Computed values

[DFT (r2SCAN)] Mg3Pt2Ga (space group Ibam, #72): unit cell volume = 429.4 Å³, number of formula units Z = 4
[DFT-PBEsol] TiHf2VO8 (space group C222, #21): unit cell volume (Z = 2) = 298.7 Å³
[PET-MAD-S 1.6 (machine-learned potential)] YGaTe2H2 (space group Pmm2, #25): cell volume V (6 atoms) = 122.6 Å³, volume per atom = 20.43 Å³
[PBE+U] Mn2Se3O9 (space group P6_3/m, #176): unit cell volume (28 atoms) = 452.2 Å³
[DFT-PBEsol] W2Re (space group Cmmm, #65): cell volume V = 183.9 Å³, number of formula units Z = 4
[DFT (r2SCAN)] LiTiIn2 (space group Cmmm, #65): cell volume V = 153.7 Å³, number of atoms in the cell = 8
[PET-OMat-S (machine-learned potential)] Zr3TiN4 (space group Cmmm, #65): unit cell volume (16 atoms) = 184.8 Å³
[hybrid DFT (HSE06)] PdCuZn (space group I4mm, #107) (remark: doubtful: it relaxed to a cell whose proportions differ from the given one's by over 8%): unit-cell volume = 81.49 Å³, number of atoms in the cell = 6
[PET-MAD-S 1.6 (machine-learned potential)] Mo (space group Im-3m): cell volume V = 31.62 Å³, number of atoms in the cell = 2
[MACE-MPA-0 (machine-learned potential)] Hf3ScAg4 (space group I4mm, #107): cell volume = 312.7 Å³, number of formula units Z = 2
[DFT-PBEsol] CdZnO2 (space group Pmmn, #59): cell volume V = 91.27 Å³, number of formula units Z = 2, volume per atom = 11.41 Å³
[DFT (r2SCAN)] K2Na2Ca2Hg2BiSbAs2 (space group Pmn2_1, #31): volume of the unit cell (24 atoms) = 674.2 Å³
[DFT (r2SCAN)] La4RuCu (space group C2/c, #15): unit cell volume = 680.6 Å³, number of atoms in the cell = 24
[DFT-PBEsol] Sc2Zr2Ag (space group I4/mmm, #139): volume of the unit cell (Z = 2) = 212.0 Å³
[r2SCAN0] EuZn2P2 (space group P-3m1, #164): unit-cell volume = 100.9 Å³, number of formula units Z = 1
[DFT-PBEsol] Ba3SnTa2O9 (space group P6_3/mmc, #194): unit cell volume (Z = 2) = 484.1 Å³